Computed values

compound	space group	theory	result
LuLa	P-6m2	DFT (PBEsol)	volume of the unit cell 62.13 Å³; number of formula units Z 1
AsNaSr	P6̄2m	r2SCAN+rVV10	unit cell volume (9 atoms) 240.3 Å³
NaLi2B3C3	Pnma	r2SCAN meta-GGA	volume of the unit cell (Z = 4) 297.4 Å³
AsBrHg₃S₄	P6₃mc	r2SCAN+rVV10	unit cell volume (18 atoms) 449.3 Å³